First-principles data

formula & space group & theory & energy above hull [meV/atom] & cohesive energy [eV/atom] & density [g/cm³] \\
\hline
C$_{16}$H$_{15}$F$_3$N$_2$S & P-1, #2 & r²SCAN+rVV10 & 226 & 4.93 & 1.52 \\